Simulation summary

trigonal VLi2O2 (space group P-3m1, no. 164) | r2SCAN meta-GGA | volume per atom: 8.6 Å^3/atom
AlB2-type VB2 | GGA-PBEsol | elastic-constant Debye temperature T_D: 1161 K [measured: Debye temperature = 693 K (calorimetric, low temperature, acoustic modes only convention, low-temperature heat capacity)]
trigonal GaInN2 (space group P3m1, no. 156), Mg_Ga, 1 in every 9 substituted | GGA-PBE (remark: doubtful) | total spin magnetic moment of the cell: 0.303 μB | largest atomic spin magnetic moment: 0.026 μB
monoclinic Cs2Si2S5 (space group C2, no. 5) | r2SCAN+rVV10 | ΔH_f: -1.14 eV/atom
monoclinic NbSb2 (space group C2/m, no. 12) | GGA-PBEsol | incompressibility: 109 GPa
BaNdV2O6 (space group P4/mmm) | GGA-PBE | ΔH_f: -2.77 eV/atom
B2AsSb (space group R3m), at 2 GPa | GGA-PBE | calculated min. direct gap: 1.551 eV
hexagonal SrLiAs (space group P6_3/mmc, no. 194) | r2SCAN+rVV10 | density ρ: 4.00 g cm⁻³ | decomposition energy (negative if stable): -68 meV per atom | E_coh per atom: 3.42 eV/atom
monoclinic Fe2CuNa2O6 (space group C2, no. 5) | r2SCAN meta-GGA | density ρ: 4.35 g cm⁻³ | decomposition energy (negative if stable): 41 meV per atom | E_coh per atom: 4.38 eV/atom
hexagonal WTi2C2N (space group P6_3/mmc, no. 194) | r2SCAN meta-GGA | volume per atom: 9.9 Å^3/atom
orthorhombic PbCsBr2I (space group Pmmm, no. 47), at the lattice parameters of CsPbCl2I | HSE06@PBE | calculated min. direct gap: 3.300 eV
hexagonal Sn3Ag (space group P-6m2, no. 187) | optB88-vdW | DOS near E_F (about ±0.2 eV): 0.482 states/eV per atom